Co3NiRh4 (I4/mmm) by DFT (r2SCAN) → Bader partial charge averaged over Co sites 0.40 e, Bader partial charge averaged over Ni sites 0.13 e, Bader partial charge averaged over Rh sites -0.33 e
NaGe2VO6 (C2/c) by r2SCAN+U → Bader partial charge averaged over Na sites 0.89 e, Bader partial charge averaged over Ge sites 2.49 e, Bader partial charge averaged over V sites 2.01 e, Bader partial charge averaged over O sites -1.31 e
V3Co20B6 (vanadium cobalt boride) (Fm-3m) by DFT (r2SCAN) → Bader partial charge averaged over V sites 1.19 e, Bader partial charge averaged over Co sites -0.03 e, Bader partial charge averaged over B sites -0.48 e
Cs3CeAc3S8 (cesium cerium actinium sulfide) (R-3m) by r2SCAN+rVV10 → Bader partial charge averaged over Cs sites 0.81 e, Bader partial charge averaged over Ce sites 1.98 e, Bader partial charge averaged over Ac sites 2.07 e, Bader partial charge averaged over S sites -1.33 e
RaBiO(BO3) (Pnma) by DFT (r2SCAN) → Bader partial charge averaged over Ra sites 1.68 e, Bader partial charge averaged over Bi sites 1.78 e, Bader partial charge averaged over B sites 2.39 e, Bader partial charge averaged over O sites -1.46 e
BaIn2Ge (barium indium germanide) (Cmcm) by DFT (r2SCAN) → Bader partial charge averaged over Ba sites 1.25 e, Bader partial charge averaged over In sites -0.22 e, Bader partial charge averaged over Ge sites -0.81 e
Cs3Au3Tl (C2/m) by DFT (r2SCAN) → Bader partial charge averaged over Cs sites 0.72 e, Bader partial charge averaged over Au sites -0.76 e, Bader partial charge averaged over Tl sites 0.13 e
Sc-Ag-In compound ScAg4In (F-43m) by DFT (r2SCAN) → Bader partial charge averaged over Sc sites 1.57 e, Bader partial charge averaged over Ag sites -0.37 e, Bader partial charge averaged over In sites -0.09 e
Hf-Ir-Sn compound Hf6IrSn2 (P-62m) by DFT (r2SCAN) → Bader partial charge averaged over Hf sites 1.03 e, Bader partial charge averaged over Ir sites -2.80 e, Bader partial charge averaged over Sn sites -1.69 e
Rb6MgS4 (rubidium magnesium sulfide) (P6_3mc) by r2SCAN+rVV10 → Bader partial charge averaged over Rb sites 0.77 e, Bader partial charge averaged over Mg sites 1.65 e, Bader partial charge averaged over S sites -1.58 e
C5H7CdCl2NO2 (P2_12_12_1) by r2SCAN+rVV10 → Bader partial charge averaged over N sites -0.76 e, Bader partial charge averaged over H sites 0.27 e, Bader partial charge averaged over Cd sites 1.27 e, Bader partial charge averaged over C sites 0.19 e, Bader partial charge averaged over O sites -0.98 e, Bader partial charge averaged over Cl sites -0.67 e
Ta-Fe-Ru compound Ta3FeRu2 (P4/mmm) by DFT (r2SCAN) → Bader partial charge averaged over Ta sites 1.04 e, Bader partial charge averaged over Fe sites -0.65 e, Bader partial charge averaged over Ru sites -1.24 e
NaCu4As2 (sodium copper arsenide) (R-3m) by DFT (r2SCAN) → Bader partial charge averaged over Na sites 0.85 e, Bader partial charge averaged over Cu sites 0.14 e, Bader partial charge averaged over As sites -0.70 e
CrRhSe4 (C2/m) by r2SCAN+rVV10 → Bader partial charge averaged over Cr sites 1.19 e, Bader partial charge averaged over Rh sites 0.32 e, Bader partial charge averaged over Se sites -0.38 e
C15H10Cl2N2O2 (P-1) by r2SCAN+rVV10 → Bader partial charge averaged over C sites 0.19 e, Bader partial charge averaged over H sites 0.13 e, Bader partial charge averaged over O sites -1.18 e, Bader partial charge averaged over N sites -0.69 e, Bader partial charge averaged over Cl sites -0.23 e
Y-Mg-Ru compound YMgRu (P2_1/c) by DFT (r2SCAN) → Bader partial charge averaged over Y sites 1.52 e, Bader partial charge averaged over Mg sites 1.28 e, Bader partial charge averaged over Ru sites -2.80 e